r2SCAN meta-GGA predicts that PrGeSi (Imma) has an unscreened Drude plasma energy of 5.11 eV, a minimum unscreened ħω_p over polarizations of 4.28 eV, a lowest plasmon energy of 14.56 eV, a plasmonic quality factor −ε1/ε2 at 633 nm of 0.40, a solar absorptance of an opaque sample of 36 % and a T_vis of a 10 nm film of 24 %.
r2SCAN+rVV10 gives La6Ir2SeS3 (C2/m, #12) an unscreened Drude plasma energy of 2.17 eV, a minimum unscreened ħω_p over polarizations of 1.66 eV, a lowest plasmon energy of 11.75 eV, a solar absorptance of an opaque sample of 62 %, a T_vis of a 10 nm film of 60 % and an energy width ΔE of the hyperbolic window of 0.00 eV.
r2SCAN meta-GGA predicts that RhPt8Al2 (C2/m, #12) has an unscreened Drude plasma energy of 3.38 eV, a minimum unscreened ħω_p over polarizations of 2.68 eV, a plasmonic quality factor −ε1/ε2 at 633 nm of 0.56, a solar absorptance of an opaque sample of 29 %, a T_vis of a 10 nm film of 19 % and an energy width ΔE of the hyperbolic window of 0.00 eV.
r2SCAN meta-GGA gives Lu4Rh7Ge6 (Im-3m, #229) an unscreened Drude plasma energy of 2.87 eV, a lowest plasmon energy of 17.12 eV, a solar absorptance of an opaque sample of 48 %, a T_vis of a 10 nm film of 17 % and an avg. Im ε_inter for λ from 800 to 2500 nm of 22.
r2SCAN+rVV10 predicts that CaLa2As2 (P4/mbm) has an unscreened Drude plasma energy of 1.67 eV, a minimum unscreened ħω_p over polarizations of 1.55 eV, a lowest plasmon energy of 11.94 eV, a solar absorptance of an opaque sample of 62 %, a T_vis of a 10 nm film of 44 % and an energy width ΔE of the hyperbolic window of 0.00 eV.
r2SCAN+rVV10 gives TaRuS4 (Amm2, #38) an unscreened Drude plasma energy of 1.60 eV, a minimum unscreened ħω_p over polarizations of 0.47 eV, a lowest plasmon energy of 0.56 eV, a threshold photon energy ħω_ib for interband absorption of 1.00 eV, an extent of the optically clear region above the plasmon energy of 0.44 eV and a solar absorptance of an opaque sample of 64 %.
r2SCAN meta-GGA predicts that TiPd8Al2 (C2/m, #12) has an unscreened Drude plasma energy of 3.54 eV, a minimum unscreened ħω_p over polarizations of 3.20 eV, a plasmonic quality factor −ε1/ε2 at 633 nm of 0.17, a solar absorptance of an opaque sample of 36 %, a T_vis of a 10 nm film of 15 % and an energy width ΔE of the hyperbolic window of 0.00 eV.
r2SCAN meta-GGA gives AgSnNb2S4 (P-3m1, #164) an unscreened Drude plasma energy of 3.46 eV, a minimum unscreened ħω_p over polarizations of 1.66 eV, a lowest plasmon energy of 19.80 eV, a solar absorptance of an opaque sample of 58 %, a T_vis of a 10 nm film of 45 % and an energy width ΔE of the hyperbolic window of 0.33 eV.
r2SCAN meta-GGA gives Y3AlGe3 (Cmcm, #63) an unscreened Drude plasma energy of 3.12 eV, a minimum unscreened ħω_p over polarizations of 2.71 eV, a lowest plasmon energy of 15.18 eV, a solar absorptance of an opaque sample of 50 %, a T_vis of a 10 nm film of 27 % and an energy width ΔE of the hyperbolic window of 0.00 eV.
r2SCAN+rVV10 gives Sr2IrSbN (P4/mmm, #123) an unscreened Drude plasma energy of 4.95 eV, a minimum unscreened ħω_p over polarizations of 2.07 eV, a lowest plasmon energy of 12.12 eV, a plasmonic quality factor −ε1/ε2 at 633 nm of 0.22 and a solar absorptance of an opaque sample of 50 %.
r2SCAN meta-GGA gives Pd3S2 (R32, #155) an unscreened Drude plasma energy of 3.22 eV, a minimum unscreened ħω_p over polarizations of 3.17 eV, a lowest plasmon energy of 19.93 eV, a plasmonic quality factor −ε1/ε2 at 633 nm of 0.30, a solar absorptance of an opaque sample of 40 % and a T_vis of a 10 nm film of 32 %.
r2SCAN meta-GGA predicts that Mg3Zr12Ti (P4/mmm, #123) has an unscreened Drude plasma energy of 2.50 eV, a minimum unscreened ħω_p over polarizations of 2.12 eV, a lowest plasmon energy of 15.88 eV, a plasmonic quality factor −ε1/ε2 at 633 nm of 0.28, a solar absorptance of an opaque sample of 37 % and a T_vis of a 10 nm film of 23 %.
r2SCAN meta-GGA predicts that Y2Ir5P2 (P4/mmm, #123) has an unscreened Drude plasma energy of 3.42 eV, a minimum unscreened ħω_p over polarizations of 2.83 eV, a lowest plasmon energy of 21.65 eV, a solar absorptance of an opaque sample of 44 %, a T_vis of a 10 nm film of 17 % and an energy width ΔE of the hyperbolic window of 0.00 eV.
r2SCAN meta-GGA gives BaCuSn2S4 (Cmcm, #63) an unscreened Drude plasma energy of 2.30 eV, a minimum unscreened ħω_p over polarizations of 1.84 eV, a lowest plasmon energy of 13.93 eV, a threshold photon energy ħω_ib for interband absorption of 0.41 eV, a solar absorptance of an opaque sample of 69 % and a T_vis of a 10 nm film of 59 %.
r2SCAN meta-GGA gives Ti2NbGa3 (Cmmm, #65) an unscreened Drude plasma energy of 4.74 eV, a minimum unscreened ħω_p over polarizations of 4.65 eV, a lowest plasmon energy of 16.33 eV, a solar absorptance of an opaque sample of 44 %, a T_vis of a 10 nm film of 28 % and an energy width ΔE of the hyperbolic window of 0.00 eV.
r2SCAN meta-GGA gives PrRu2Si2 (I4/mmm) an unscreened Drude plasma energy of 4.64 eV, a minimum unscreened ħω_p over polarizations of 3.91 eV, a lowest plasmon energy of 16.32 eV, a solar absorptance of an opaque sample of 49 %, a T_vis of a 10 nm film of 30 % and an energy width ΔE of the hyperbolic window of 0.00 eV.
r2SCAN meta-GGA predicts that Ba2AgZn4In3 (P-4m2, #115) has an unscreened Drude plasma energy of 4.14 eV, a minimum unscreened ħω_p over polarizations of 3.20 eV, a lowest plasmon energy of 10.23 eV, a plasmonic quality factor −ε1/ε2 at 633 nm of 0.40, a solar absorptance of an opaque sample of 37 % and a T_vis of a 10 nm film of 26 %.
r2SCAN meta-GGA predicts that Sr2YZn6 (P6/mmm, #191) has an unscreened Drude plasma energy of 5.00 eV, a minimum unscreened ħω_p over polarizations of 4.75 eV, a lowest plasmon energy of 11.40 eV, a plasmonic quality factor −ε1/ε2 at 633 nm of 1.4, a solar absorptance of an opaque sample of 29 % and a T_vis of a 10 nm film of 49 %.
r2SCAN meta-GGA gives Mg2Ni5GaB2 (P4/mbm, #127) an unscreened Drude plasma energy of 3.96 eV, a minimum unscreened ħω_p over polarizations of 3.06 eV, a lowest plasmon energy of 15.03 eV, a plasmonic quality factor −ε1/ε2 at 633 nm of 0.22, a solar absorptance of an opaque sample of 40 % and a T_vis of a 10 nm film of 32 %.
r2SCAN meta-GGA predicts that Hf4SnSi (P4/mcc) has an unscreened Drude plasma energy of 3.35 eV, a minimum unscreened ħω_p over polarizations of 2.59 eV, a lowest plasmon energy of 16.78 eV, a solar absorptance of an opaque sample of 47 %, a T_vis of a 10 nm film of 28 % and an energy width ΔE of the hyperbolic window of 0.00 eV.
r2SCAN meta-GGA predicts that Zr2AgIn2 (C2/m) has an unscreened Drude plasma energy of 2.78 eV, a minimum unscreened ħω_p over polarizations of 2.45 eV, a lowest plasmon energy of 13.36 eV, a solar absorptance of an opaque sample of 43 %, a T_vis of a 10 nm film of 23 % and an energy width ΔE of the hyperbolic window of 0.00 eV.
r2SCAN+rVV10 gives SrIrGe (P4/nmm, #129) an unscreened Drude plasma energy of 3.56 eV, a minimum unscreened ħω_p over polarizations of 3.16 eV, a lowest plasmon energy of 9.06 eV, a solar absorptance of an opaque sample of 55 %, a T_vis of a 10 nm film of 37 % and an energy width ΔE of the hyperbolic window of 0.00 eV.
r2SCAN meta-GGA gives SrNi3As2 (C2/m) an unscreened Drude plasma energy of 2.90 eV, a minimum unscreened ħω_p over polarizations of 2.15 eV, a lowest plasmon energy of 15.72 eV, a plasmonic quality factor −ε1/ε2 at 633 nm of 0.08, a solar absorptance of an opaque sample of 46 % and a T_vis of a 10 nm film of 38 %.
r2SCAN meta-GGA gives La2NiCu3Ga4 (P-4m2, #115) an unscreened Drude plasma energy of 4.42 eV, a minimum unscreened ħω_p over polarizations of 3.61 eV, a lowest plasmon energy of 13.31 eV, a plasmonic quality factor −ε1/ε2 at 633 nm of 0.32, a solar absorptance of an opaque sample of 37 % and a T_vis of a 10 nm film of 32 %.